r2SCAN+rVV10 and r2SCAN predicts that La5GaTe8 (lanthanum gallium telluride) (I-4) has a largest shear thickness coupling k2 of 5.4 %, a largest clamped film e31f of 0.75 C/m² and a largest harvesting figure of 2.0 GPa.
r2SCAN predicts that Y2AuO4 (I4/mmm) has an interband ε2 (0.5 eV) of 0.00, an interband ε2 (0.75 eV) of 0.00, an interband ε2 (1 eV) of 0.00, an interband ε2 (1.25 eV) of 0.00, an interband ε2 (1.5 eV) of 0.00 and an interband ε2 (2 eV) of 0.03.
AM05 predicts that MgSc2SnO6 (R3) has a mean electron mass of 0.56 m_e.
r2SCAN gives CaCuSi2 (calcium copper silicide) (Cmcm) a resistivity times mean free path along worst axis of 87.4 ×10⁻¹⁶ Ω m².
r2SCAN predicts that La2Ni16In (R3m) has a log moment slope with log volume of 2.08 and a hydrostatic bulk modulus of 152 GPa.
HSE06 predicts that Li4NH (I4_1/a) has a calculated least direct gap of 3.44 eV, a density of 1.25 g/cm³ and an energy above competing phases of -4 meV/atom.
r2SCAN shifted to the HSE06 gap gives double perovskite Ca3ReO6 a refractive index at long wavelengths of 2.47, an electronic permittivity of 6.08, a birefringence at long wavelengths of 0.456, a birefringence at 589 nm of 0.521 and an onset of direct absorption at 1 per μm of 1.33 eV.
r2SCAN predicts that the Mg-Co-Sn compound Mg4CoSn (Immm) has an elastic constant (C44) of 36.4 GPa, an elastic constant (C55) of 11.7 GPa and an elastic constant (C66) of 5.1 GPa.
r2SCAN predicts that the Ca-Au-Sn compound Ca5Au2Sn (I4/mcm) has a mean interband ε2 from 800 to 2500 nm of 30.
PBEsol predicts that Cu3Ge (Pm-3m) has a lowest optical phonon at the zone centre (negative if imaginary) of 136.7 cm⁻¹.
r2SCAN predicts that YPtGeSi (Cmcm) (remark: metallic, and in good metals electrons carry most of the heat) has a bulk over shear modulus of 2.75, a longitudinal sound speed of 4.64 km/s, a transverse sound speed of 2.29 km/s, a mean sound speed of 2.58 km/s, a Debye temperature of 288 K and a minimum lattice thermal conductivity of 0.73 W/(m K).
HISS predicts that InAl3N4 (Pmm2) has a volume of 11.3 Å³/atom.
r2SCAN+rVV10 predicts that Cu3AlAs2 (Aem2) has a density of 6.69 g/cm³, an energy above competing phases of 179 meV/atom, a cohesive energy of 3.73 eV/atom and a states at Fermi level of 0.14 per eV per atom.
r2SCAN gives the V-Pt-In compound V6PtIn (Pm-3) a colour CIELAB (L*) of 83, a colour CIELAB (a*) of -1, a colour CIELAB (b*) of 2 and a colour CIELAB (C*) of 2.
HSE06 gives Ni3InSnS2 (nickel indium tin sulfide) (R-3m) (+1.5% (0001) biaxial strain) a calculated band gap of 0.00 eV.
r2SCAN predicts that V12Pt3Si (vanadium platinum silicide) (Pmmm) has a field gradient Vzz (Si) of -0.78 ×10²¹ V/m² and a field gradient's asymmetry (Si) of 0.79.
r2SCAN+rVV10 gives C15H13Cl2CoN5S (P-1) an electrons per atom (filled shells, H 1s) of 0.7, a band centre from the valence band top (filled shells, H 1s) of -6.38 eV, an electrons per atom (filled shells, S 3p) of 4.4, a band centre from the valence band top (filled shells, S 3p) of -2.54 eV, an electrons per atom (filled shells, Cl 3p) of 5.7 and a band centre from the valence band top (filled shells, Cl 3p) of -2.26 eV.
r2SCAN predicts that the La-Ag-In-Ga compound LaAgInGa2 (I-4m2) has a reflectance (450 nm) of 56 %, a reflectance (550 nm) of 55 %, a reflectance (633 nm) of 53 % and a reflectance (650 nm) of 53 %.
r2SCAN gives SrTa2O6 (strontium tantalum oxide) (P4/mmm) a hole mass (in the ab plane) of 2.4 m_e and a hole mass (along c) of 1.4 m_e.
r2SCAN+rVV10 gives the Ca-Ru compound Ca4Ru (Ibam) an electrons per atom (filled shells, Ru 4d) of 8.3 and a band centre from the Fermi level (filled shells, Ru 4d) of -1.16 eV.
r2SCAN gives K2LiMnH6 (potassium lithium manganese hydride) (P-3m1) an energy of formation of -0.29 eV/atom.
r2SCAN predicts that CaAg5F8 (calcium silver fluoride) (I-4) has a volume of 13.5 Å³/atom.
PET-OMat-S (machine-learned potential) predicts that the Fe-Sn compound Fe5Sn (P-3m1) has a volume of 13.0 Å³/atom.
r2SCAN predicts that PdAuO2 (palladium gold oxide) (C2/m) has a states at the Fermi level of 0.098 per eV per atom.